With DFT (r2SCAN), we obtain for monoclinic ScCu$_{2}$Zn$_{2}$ (P2$_{1}$/m) a mean atomic volume of 15 Å³/atom.
With hybrid DFT (HSE06), we obtain for Ag2HgSe4 (I41/a) a mean atomic volume of 25 Å³/atom.
With MACE-MPA-0 (machine-learned potential), we obtain for monoclinic Rh$_{2}$Co (C2/m) (+0.75% axial strain in the [010] direction) a mean atomic volume of 13 Å³/atom.
Calculations on Rh5Zn2InB2 (P4/mbm) with DFT (r2SCAN) yield a mean atomic volume of 13 Å³/atom.